{"compound": "SrPd2Ge2", "space_group": "I4/mmm", "method": "r2SCAN meta-GGA", "V_zz at the Sr nucleus [×10²¹ V/m²]": -1.82, "EFG asymmetry (Sr)": 0.00, "magnitude of the Sr quadrupole coupling constant [MHz]": 13.4, "highest nuclear quadrupole resonance frequency of strontium [MHz]": 2.24, "V_zz at the Ge nucleus [×10²¹ V/m²]": 6.40, "EFG asymmetry (Ge)": 0.00}
{"compound": "Ba4Mg3Ag2", "space_group": "C2/m", "method": "r2SCAN meta-GGA", "remark": "metallic, and in good metals electrons carry most of the heat", "bulk-to-shear modulus ratio": 2.13, "P-wave velocity V_P [km/s]": 2.53, "shear sound velocity [km/s]": 1.36, "Debye sound velocity v_D [km/s]": 1.52, "Debye temperature θ_D [K]": 135, "κ_L,min [W m⁻¹ K⁻¹]": 0.26}
{"compound": "CaRh3C", "space_group": "Pm-3m", "method": "r2SCAN meta-GGA", "magnetization M [μB per atom]": 0.1}
{"compound": "Ti3MoSi4", "space_group": "Cmc21", "system": "substitutional Ge on the Si site (site 3 of 3), doped with 12.5% germanium", "method": "DFT (PBEsol)", "DOS within ~0.4 eV of E_F [states/eV per atom]": 0.588}